DFT results

crystal, case, method, remark, U_eff = E(q+1) + E(q−1) − 2E(q) at q = 0 [eV]
non-crystalline Zr–O (33.3 at.% Zr and 66.7 at.% O), "Ta atom occupying a Zr site, arithmetic mean over sites", DFT-HSE06, this method failed its lab check; a learned potential made the glass, 0.28